Simulation summary

| compound | space group | method | first moment of the normalized scandium partial phonon density of states [1/cm] | first moment of the normalized indium partial phonon density of states [1/cm] | first moment of the normalized sulfur partial phonon density of states [1/cm] |
|---|---|---|---|---|---|
| ScInS3 | Cmc21 | r²SCAN+rVV10 | 199 | 123 | 241 |